First-principles data

Calculations on PuCsGeSe$_{4}$ in #2 with r2SCAN+rVV10 yield a magnitude of C$_{Q}$(Ge) of 10.8 MHz and a highest NQR transition frequency for Ge of 1.76 MHz.
Calculations on AlLa$_{2}$SrN in #123 with r2SCAN+rVV10 yield a magnitude of C$_{Q}$(La) of 141 MHz, a highest NQR transition frequency for La of 30.1 MHz, an electric field gradient V$_{zz}$ at Al of 0.49 ×10²¹ V/m², an electric field gradient asymmetry η at the aluminum nucleus of 0.00, a magnitude of C$_{Q}$(Al) of 1.73 MHz and a highest NQR transition frequency for Al of 0.518 MHz.